crystal; symmetry; functional; result
hexagonal Zr4AlSnN2; P-6m2; DFT-r2SCAN; "elastic constant C11 262 GPa; elastic constant C12 81.7 GPa; elastic constant C13 104 GPa; elastic constant C33 258 GPa; elastic constant C44 107 GPa"
hexagonal MgPt3Ga2; P6/mmm; DFT-r2SCAN; "elastic constant C11 273 GPa; elastic constant C12 97.4 GPa; elastic constant C13 85.4 GPa; elastic constant C33 274 GPa; elastic constant C44 45.5 GPa"
tetragonal Hf3Fe2In; P4/mmm; DFT-r2SCAN; "elastic constant C11 201 GPa; elastic constant C12 63.5 GPa; elastic constant C13 95.2 GPa; elastic constant C33 170 GPa; elastic constant C44 57.3 GPa; elastic constant C66 61.6 GPa"
triclinic C10H12O4N2; P-1; r2SCAN+rVV10; "elastic constant C24 -45.3 GPa; elastic constant C25 7.2 GPa; elastic constant C26 -8.1 GPa; elastic constant C34 -20.1 GPa; elastic constant C35 -0.2 GPa; elastic constant C36 -2.5 GPa"
green phase BaHo2CuO5; -; DFT-r2SCAN; "elastic constant C11 253 GPa; elastic constant C12 81.5 GPa; elastic constant C13 97.7 GPa; elastic constant C22 308 GPa; elastic constant C23 71.2 GPa; elastic constant C33 199 GPa"
rhombohedral Na4Fe2(PO4)3; R-3c; r2SCAN+U; "elastic constant C11 196 GPa; elastic constant C12 82.3 GPa; elastic constant C13 60.0 GPa; elastic constant C33 128 GPa; elastic constant C44 45.4 GPa; elastic constant C14 0.5 GPa"
SrCuScSe3; P21/m; DFT-r2SCAN; "elastic constant C44 30.3 GPa; elastic constant C55 28.3 GPa; elastic constant C66 42.9 GPa; elastic constant C15 -5.3 GPa; elastic constant C25 -1.2 GPa; elastic constant C35 4.6 GPa"
triclinic Tl3SbS4; P-1; r2SCAN+rVV10; "elastic constant C45 -1.7 GPa; elastic constant C46 0.5 GPa; elastic constant C56 -0.6 GPa"
trigonal BaInGe; P3m1; DFT-r2SCAN; "elastic constant C11 90.7 GPa; elastic constant C12 20.6 GPa; elastic constant C13 21.1 GPa; elastic constant C33 58.0 GPa; elastic constant C44 30.5 GPa; elastic constant C14 -9.8 GPa"
LaScGe2O7; C2; DFT-r2SCAN; "elastic constant C11 259 GPa; elastic constant C12 83.3 GPa; elastic constant C13 105 GPa; elastic constant C22 153 GPa; elastic constant C23 104 GPa; elastic constant C33 184 GPa"
tetragonal Pt2CuSn; I4/mmm; DFT-r2SCAN; "elastic constant C11 254 GPa; elastic constant C12 171 GPa; elastic constant C13 160 GPa; elastic constant C33 268 GPa; elastic constant C44 53.1 GPa; elastic constant C66 99.5 GPa"
rhombohedral CsRb2Au3Sb2; R-3m; r2SCAN+rVV10; "elastic constant C11 32.4 GPa; elastic constant C12 13.5 GPa; elastic constant C13 16.5 GPa; elastic constant C33 46.1 GPa; elastic constant C44 12.6 GPa; elastic constant C14 -4.2 GPa"
monoclinic SrMn(SeO3)2; P21/c; r2SCAN+U; "elastic constant C44 19.9 GPa; elastic constant C55 15.0 GPa; elastic constant C66 21.6 GPa; elastic constant C15 -2.6 GPa; elastic constant C25 1.1 GPa; elastic constant C35 -11.1 GPa"
orthorhombic Sc5Si4; Pnma; DFT-r2SCAN; "elastic constant C11 173 GPa; elastic constant C12 46.1 GPa; elastic constant C13 56.2 GPa; elastic constant C22 173 GPa; elastic constant C23 60.7 GPa; elastic constant C33 173 GPa"
Ca2Mg(BO3)2; C2/m; DFT-r2SCAN; "elastic constant C11 262 GPa; elastic constant C12 72.3 GPa; elastic constant C13 75.5 GPa; elastic constant C22 304 GPa; elastic constant C23 50.9 GPa; elastic constant C33 179 GPa"
rhombohedral SrLa2ZrO6; R3; DFT-r2SCAN; "elastic constant C11 223 GPa; elastic constant C12 120 GPa; elastic constant C13 67.0 GPa; elastic constant C33 118 GPa; elastic constant C44 46.8 GPa; elastic constant C14 3.0 GPa"
orthorhombic Ca3MgAu2; Immm; DFT-r2SCAN; "elastic constant C44 18.7 GPa; elastic constant C55 20.4 GPa; elastic constant C66 28.4 GPa"
orthorhombic Ba(ClO3)2; Fdd2; DFT-r2SCAN; "elastic constant C44 21.2 GPa; elastic constant C55 13.7 GPa; elastic constant C66 10.2 GPa"
Ca8ZnAl2; C2/m; DFT-r2SCAN; elastic constant C46 0.6 GPa
orthorhombic TiNF; Pmmn; r2SCAN+rVV10; "elastic constant C44 19.8 GPa; elastic constant C55 31.3 GPa; elastic constant C66 135 GPa"
hexagonal SrPd6Al4; P-6m2; DFT-r2SCAN; "elastic constant C11 189 GPa; elastic constant C12 95.6 GPa; elastic constant C13 100 GPa; elastic constant C33 176 GPa; elastic constant C44 62.2 GPa"
Ho2Mo2C3; C2/m; DFT-r2SCAN; "elastic constant C11 296 GPa; elastic constant C12 107 GPa; elastic constant C13 126 GPa; elastic constant C22 298 GPa; elastic constant C23 65.4 GPa; elastic constant C33 372 GPa"
C20H40N4P2; P-1; r2SCAN+rVV10; "elastic constant C44 5.4 GPa; elastic constant C55 5.3 GPa; elastic constant C66 4.9 GPa; elastic constant C14 0.7 GPa; elastic constant C15 0.2 GPa; elastic constant C16 0.8 GPa"
Dy(NO3)3; P21/c; r2SCAN+rVV10; elastic constant C46 -0.5 GPa
monoclinic AgAu4Sn; C2/m; DFT-r2SCAN; "elastic constant C44 26.5 GPa; elastic constant C55 11.1 GPa; elastic constant C66 23.2 GPa; elastic constant C15 0.9 GPa; elastic constant C25 -1.3 GPa; elastic constant C35 6.9 GPa"
triclinic InGa3Sn; P-1; DFT-r2SCAN; "elastic constant C45 -3.5 GPa; elastic constant C46 -2.6 GPa; elastic constant C56 -6.6 GPa"
trigonal MgPtIrO6; P-31c; DFT-r2SCAN; "elastic constant C11 268 GPa; elastic constant C12 114 GPa; elastic constant C13 88.8 GPa; elastic constant C33 141 GPa; elastic constant C44 67.7 GPa; elastic constant C15 -16.3 GPa"
triclinic KScHBP2O9; P-1; DFT-r2SCAN; "elastic constant C45 -4.0 GPa; elastic constant C46 -5.9 GPa; elastic constant C56 -7.3 GPa"
triclinic C16H13N3S; P-1; r2SCAN+rVV10; "elastic constant C11 29.2 GPa; elastic constant C12 12.8 GPa; elastic constant C13 9.4 GPa; elastic constant C22 15.8 GPa; elastic constant C23 8.1 GPa; elastic constant C33 28.4 GPa"
triclinic Cu2PS5; P1; r2SCAN+rVV10; "elastic constant C44 17.7 GPa; elastic constant C55 20.2 GPa; elastic constant C66 20.5 GPa; elastic constant C14 1.2 GPa; elastic constant C15 -7.6 GPa; elastic constant C16 -0.9 GPa"
monoclinic Ba2CoO4; P21/c; r2SCAN+U; elastic constant C46 -4.0 GPa
monoclinic Sr4LaO(BO3)3; Cm; DFT-r2SCAN; elastic constant C46 4.8 GPa